First-principles data

We ran r²SCAN on Si6V2W in No. 21 and found that its resistivity times mean free path along worst axis is 45.1 ×10⁻¹⁶ Ω m².
When ordered NiI0.5Br1.5 in No. 164 is calculated with r²SCAN+U+rVV10 shifted to the HSE06 gap, the onset of direct absorption at 1 per μm is 3.21 eV, the theoretical onset above band gap is 0.46 eV, the onset of direct absorption at 10 per μm is 3.49 eV, the direct absorption at 589 nm is 0.00 per μm and the efficiency of an ideal solar cell 0.5 μm thick by direct absorption is 3.0 %.
We ran r²SCAN on ThOs2Si2 in I4/mmm (wavelength: 800, thickness: 10) and found that its least plasma energy over polarisations is 3.64 eV, its ratio of the second-greatest to the greatest of the three principal plasma energies is 0.67, its reflectance at 800 nm is 42 %, its plasmonic quality −ε1/ε2 at 800 nm is 0.07, its lightness L* is 69 and its redness a* is -2.
We ran RPA+ on r²SCAN's orbitals on diffusion of interstitial Al in ordered ferroelectric Hf0.5Zr0.5O2 (q = +3) (remark: this method missed its lab check) and found that its migration barrier (along [1 0 0]) is 2.19 eV.
We ran PBEsol on B2GeNp in No. 166 and found that its theoretical band gap is 0.00 eV.
When Hf5S3Se5Te2 in No. 156 (biaxially strained by +3% in the (0001) plane) is calculated with rVV10, the theoretical band gap is 0.00 eV.
We ran r²SCAN with HSE06 band edges on Na vacancy in KNa2YSi6O15 in Imma (in the growth that favours it most) (remark: further charges may be stable) and found that its formation energy with Fermi level at valence band top (charge 0) is 2.05 eV and its formation energy with Fermi level at valence band top (charge -1) is 3.93 eV.
We ran r²SCAN on InLiSSe in No. 24 and found that its electron effective mass is 0.30 electron masses.
We ran r²SCAN on Na2O6RuTe in No. 146 and found that its hole mass (in the ab plane) is 1.8 m_e.
We ran r²SCAN on BaO6 in No. 15 and found that its field gradient Vzz (Ba) is -10.6 ×10²¹ V/m², its field gradient's asymmetry (Ba) is 0.49, its quadrupole coupling size (Ba) is 60.4 MHz and its highest NQR line (Ba) is 31.4 MHz.
When ordered CaSe0.25S0.75 in No. 123 is calculated with HSE06, the theoretical least direct gap is 3.24 eV and the theoretical band gap with spin-orbit coupling is 3.16 eV.
When Fm-3m TiC(100) on R-3m LiPb(10-11) is calculated with r²SCAN+rVV10, the work of separation is 1.36 J/m², the shortest distance across is 2.09 Å and the contact potential is 1.89 eV.